First-principles data

## tetragonal Sn$_{4}$AuIr (space group P4/mmm)
DFT (r2SCAN) results
unscreened Drude plasma frequency ħω_p: 5.14 eV
lowest bare plasma energy over all polarisations: 4.86 eV
lowest volume plasmon energy E$_{p}$: 14.38 eV
−ε′/ε″ (633 nm): 0.09
solar-weighted absorptance of an optically thick sample: 39 %
visible light transmittance of a 10 nm film: 20 %

## BaZrNbSe5 (space group P-1)
DFT (r2SCAN) results
crystal density: 5.35 g/cm3
cohesive energy per atom: 4.82 eV per atom